{"formula": "PbMgSnS₃", "sg": "Imm2", "xc": "AM05", "conduction-band effective mass [m₀]": 0.24}
{"formula": "RbKMgCl₄", "sg": "I4mm", "xc": "r²SCAN+rVV10", "conduction-band effective mass [m₀]": 0.42}
{"formula": "ZnMnIn₄S₈", "sg": "Cm", "xc": "r²SCAN+rVV10", "conduction-band effective mass [m₀]": 0.22}
{"formula": "C₄H₂₀Cl₆Ir₂O₆", "sg": "P1̄", "case": "+1.6% biaxial strain in the (001) plane, other dimensions held", "xc": "rVV10", "remark": "doubtful", "conduction-band effective mass [m₀]": 3.54}
{"formula": "NaBa₃TaS₆", "sg": "R3̄c", "xc": "r²SCAN+rVV10", "conduction-band effective mass [m₀]": 0.96}
{"formula": "KLi₃H₄Se₄", "sg": "P2", "xc": "PBEsol", "conduction-band effective mass [m₀]": 0.38}
{"formula": "Ca₂BiMnO₆", "sg": "Cmc2₁", "xc": "r²SCAN+U", "conduction-band effective mass [m₀]": 13.00}
{"formula": "Na₆P₄O₁₀·4H₂O", "sg": "P1̄", "xc": "r2SCAN", "conduction-band effective mass [m₀]": 4.90}